BiFeY4 (space group #15) | DFT-r2SCAN | mass per unit volume 6.07 g cm⁻³
CNTa2 (space group #164) | DFT (LDA) | formation enthalpy -0.79 eV/atom
MnH2Cl6 (space group C2/c) | r2SCAN+U+rVV10 | E_hull 52 meV per atom | mass per unit volume 2.33 g cm⁻³
m-hafnium(IV) oxide, (La_{Hf} + Sc_{Hf}) complex | DFT-HSE06 (remark: the host may rearrange around La_Hf–Sc_Hf(0)) | association energy for neutral defects (isolated defects minus complex) 1.26 eV
Pd5Ag6 (space group C2/m) | DFT-r2SCAN | ε″ (interband, 3 eV) 9.5 | ε″ (interband, 5 eV) 4.4
Rh2CuTi3 (space group Cmmm) | DFT-PBEsol | wavenumber of the lowest-lying optical phonon at the Brillouin zone centre (negative if imaginary) -79.91 1/cm
Ga2Se3(010)/GaSb(110) stack | r2SCAN+rVV10 | interfacial work of separation 0.502 J/m2 | minimum atom–atom distance between film and substrate 2.42 Å | interface dipole (ID) 0.136 eV
C6H8CuN10O2 (space group #14) | r2SCAN+rVV10 shifted to the HSE06 gap | threshold energy for direct absorption of 1 per micrometer 4.17 eV | theoretical energy difference ΔE (absorption onset minus band gap) 0.13 eV | threshold energy for direct absorption of 10 per micrometer 4.29 eV | α_dir(589 nm) 0.00 per μm | ideal solar cell efficiency η (thickness L = 0.5 μm, direct absorption) 0.0 %
a-ZrO2–crystalline Ti3AlC4 interface | DFT-r2SCAN (remark: a learned potential made the glass; this method failed its lab check) | effective work function of the metal on the dielectric 3.790 eV
CuF6Zn2 (space group #14) | DFT-r2SCAN | bulk-to-shear modulus ratio 2.89 | longitudinal speed of sound 4.46 km/s | shear wave velocity 2.17 km/s | average elastic wave velocity v_m 2.44 km/s | T_D 316 K | theoretical minimum κ_L 0.93 W m⁻¹ K⁻¹
2D heterostructure W0.25Mo0.75Se2/MoSTe | r2SCAN+rVV10 | interfacial binding energy (E_b) 18.0 meV Å⁻² | interlayer distance d 3.74 Å | interfacial dipole shift 0.128 eV
C5H7BrO2 (space group #19) | r2SCAN+rVV10 | bulk-to-shear modulus ratio 1.91 | longitudinal speed of sound 3.20 km/s | shear wave velocity 1.77 km/s | average elastic wave velocity v_m 1.98 km/s | T_D 276 K | theoretical minimum κ_L 0.83 W m⁻¹ K⁻¹
AlReSc (space group #74) | DFT-r2SCAN | mass per unit volume 8.35 g cm⁻³ | energy above the lowest-energy combination of other phases 18 meV per atom | crystal binding energy relative to isolated atoms 5.52 eV/atom | Fermi-level density of states 0.68 per eV per atom
B2Fe2ReY (space group #166) | DFT-r2SCAN | magnetic moment per atom 0.00 μB per atom
barium divanadate (space group #2) | DFT-r2SCAN | mean Ba on-site force constant 100 N/m | mean V on-site force constant 723 N/m | mean O on-site force constant 226 N/m
I-42d CdGeAs2(110) on P-4m2 AlInAs2(100) [zincblende (110)] | r2SCAN+rVV10 with HSE06 band edges (remark: not checked against measurements) | valence band offset E_v(CdGeAs2) − E_v(AlInAs2) 0.25 eV | conduction band offset E_c(CdGeAs2) − E_c(AlInAs2) -0.70 eV